DFT results

| Crystal | Space group | Theory | Unit cell volume [Å³] | Number of formula units Z |
|---|---|---|---|---|
| IrRh | I4$_{1}$/amd | LAK | 116.1 | 4 |